Calculated properties

PdYCa<sub>2</sub>Ba in P4/mmm, No. 123 by r²SCAN → shear modulus 15.3 GPa, Young's modulus 39.1 GPa, Poisson ratio 0.28, density 3.65 g/cm³, hydrostatic bulk modulus 29.2 GPa, universal anisotropy index 0.31
Zn<sub>5</sub>Cu in P-62m, No. 189 by r²SCAN → shear modulus 62.2 GPa, Young's modulus 157 GPa, Poisson ratio 0.26, density 8.06 g/cm³, hydrostatic bulk modulus 108 GPa, universal anisotropy index 0.10
Gd<sub>2</sub>BaSi<sub>3</sub>O<sub>10</sub> in P2<sub>1</sub>/m, No. 11 by r²SCAN → shear modulus 34 GPa, Young's modulus 91 GPa
Sn<sub>2</sub>Mg<sub>2</sub>Ca in I4/mmm, No. 139 by r²SCAN → shear modulus 9.3 GPa, Young's modulus 26.1 GPa, Poisson ratio 0.40, density 4.02 g/cm³, hydrostatic bulk modulus 43.5 GPa, universal anisotropy index 13
GaInYLa in P4mm, No. 99 by r²SCAN → shear modulus 27.9 GPa, Young's modulus 72.3 GPa, Poisson ratio 0.30, density 6.42 g/cm³, hydrostatic bulk modulus 59.0 GPa, universal anisotropy index 2.0
Sr2Ag5Zn5 in Pmmm by r²SCAN → shear modulus 27.0 GPa, Young's modulus 71.5 GPa, Poisson ratio 0.32, density 7.24 g/cm³, hydrostatic bulk modulus 67.1 GPa, universal anisotropy index 0.07
Bi<sub>2</sub>In<sub>3</sub>Ba<sub>2</sub> in C2/m, No. 12 by r²SCAN+rVV10 → shear modulus 11.0 GPa, Young's modulus 29.4 GPa, Poisson ratio 0.34, density 7.03 g/cm³, hydrostatic bulk modulus 30.1 GPa, universal anisotropy index 6.6
Zn<sub>2</sub>MgY<sub>2</sub> in Cmmm, No. 65 by r²SCAN → shear modulus 32.0 GPa, Young's modulus 80.5 GPa, Poisson ratio 0.26, density 4.76 g/cm³, hydrostatic bulk modulus 54.5 GPa, universal anisotropy index 0.75
V<sub>7</sub>Ta<sub>6</sub> in R-3m, No. 166 by r²SCAN → shear modulus 54.7 GPa, Young's modulus 151 GPa, Poisson ratio 0.38, density 11.8 g/cm³, hydrostatic bulk modulus 208 GPa, universal anisotropy index 0.04
PdCu6Ag in P4/mmm by r²SCAN → shear modulus 56.0 GPa, Young's modulus 150 GPa, Poisson ratio 0.34, density 9.78 g/cm³, hydrostatic bulk modulus 155 GPa, universal anisotropy index 1.3
Ni7VO8 in Fm-3m by r²SCAN+U → shear modulus 105 GPa, Young's modulus 269 GPa
In<sub>4</sub>AgPdSr<sub>2</sub> in Amm2, No. 38 by r²SCAN → shear modulus 23.3 GPa, Young's modulus 60.1 GPa, Poisson ratio 0.29, density 6.92 g/cm³, hydrostatic bulk modulus 44.7 GPa, universal anisotropy index 0.94
AgMgAcSb<sub>2</sub> in P3m1, No. 156 by r²SCAN+rVV10 → shear modulus 22 GPa, Young's modulus 59 GPa
OsWB<sub>2</sub> in Amm2, No. 38 by r²SCAN → shear modulus 128 GPa, Young's modulus 343 GPa
Sc<sub>4</sub>GeCAs in I4mm, No. 107 by r²SCAN → shear modulus 63.0 GPa, Young's modulus 156 GPa, Poisson ratio 0.23, density 4.28 g/cm³, hydrostatic bulk modulus 97.7 GPa, universal anisotropy index 0.54
Ge<sub>5</sub>Si<sub>11</sub> in Cm, No. 8 by r²SCAN → shear modulus 65.3 GPa, Young's modulus 157 GPa, Poisson ratio 0.21, density 3.34 g/cm³, hydrostatic bulk modulus 89.1 GPa, universal anisotropy index 0.24
SnHgAs<sub>2</sub> in I-42d, No. 122 by r²SCAN+rVV10 → shear modulus 25 GPa, Young's modulus 66 GPa
ZnPdRhSr<sub>2</sub> in Imm2, No. 44 by r²SCAN → shear modulus 26.8 GPa, Young's modulus 69.9 GPa, Poisson ratio 0.30, density 6.44 g/cm³, hydrostatic bulk modulus 59.0 GPa, universal anisotropy index 0.39
PaLaC<sub>2</sub> in R-3m, No. 166 by r²SCAN → shear modulus 59 GPa, Young's modulus 153 GPa
PdY<sub>3</sub>Te<sub>2</sub> in C2/m, No. 12 by r²SCAN+rVV10 → shear modulus 28.1 GPa, Young's modulus 73.4 GPa, Poisson ratio 0.30, density 6.28 g/cm³, hydrostatic bulk modulus 62.3 GPa, universal anisotropy index 0.98
Sc<sub>6</sub>AuSe<sub>3</sub>S<sub>2</sub> in C2/m, No. 12 by r²SCAN → shear modulus 49.7 GPa, Young's modulus 125 GPa, Poisson ratio 0.26, density 5.38 g/cm³, hydrostatic bulk modulus 86.0 GPa, universal anisotropy index 0.82
C<sub>12</sub>H<sub>13</sub>N<sub>3</sub>O in P-1, No. 2 by r²SCAN+rVV10 → shear modulus 5.6 GPa, Young's modulus 14.5 GPa, Poisson ratio 0.31, density 1.38 g/cm³, hydrostatic bulk modulus 11.9 GPa, universal anisotropy index 4.8
GaNi<sub>6</sub>Fe<sub>2</sub> in C2/m, No. 12 by r²SCAN → shear modulus 82.8 GPa, Young's modulus 218 GPa, Poisson ratio 0.31, density 8.85 g/cm³, hydrostatic bulk modulus 195 GPa, universal anisotropy index 1.4
ScGeSbO6 in P42nm by r²SCAN → shear modulus 114 GPa, Young's modulus 292 GPa, Poisson ratio 0.27, density 5.67 g/cm³, hydrostatic bulk modulus 212 GPa, universal anisotropy index 1.1
Tb6Br7 in C2/m by r²SCAN+rVV10 → shear modulus 19.1 GPa, Young's modulus 47.7 GPa, Poisson ratio 0.25, density 6.55 g/cm³, hydrostatic bulk modulus 31.0 GPa, universal anisotropy index 0.24
Ta<sub>3</sub>Mg<sub>5</sub>N<sub>8</sub> in R-3m, No. 166 by r²SCAN → shear modulus 157 GPa, Young's modulus 378 GPa
Ti<sub>8</sub>CaS<sub>16</sub> in P-3m1, No. 164 by r²SCAN+rVV10 → shear modulus 30.9 GPa, Young's modulus 75.9 GPa, Poisson ratio 0.23, density 3.08 g/cm³, hydrostatic bulk modulus 40.7 GPa, universal anisotropy index 2.5
PtFe<sub>2</sub> in I4/mmm, No. 139 by r²SCAN → shear modulus 38 GPa, Young's modulus 107 GPa
PdGeTeS<sub>2</sub> in C2/m, No. 12 by r²SCAN+rVV10 → shear modulus 11.2 GPa, Young's modulus 29.5 GPa, Poisson ratio 0.32, density 5.08 g/cm³, hydrostatic bulk modulus 23.0 GPa, universal anisotropy index 7.4
Nb<sub>2</sub>SrKO<sub>6</sub>F in Immm, No. 71 by r²SCAN → shear modulus 41 GPa, Young's modulus 106 GPa
YLa<sub>2</sub>P<sub>3</sub> in P-3m1, No. 164 by r²SCAN+rVV10 → shear modulus 52.5 GPa, Young's modulus 130 GPa, Poisson ratio 0.24, density 4.90 g/cm³, hydrostatic bulk modulus 82.0 GPa, universal anisotropy index 0.58
Bi<sub>2</sub>FeHf<sub>4</sub> in I4/mcm, No. 140 by r²SCAN → shear modulus 51 GPa, Young's modulus 128 GPa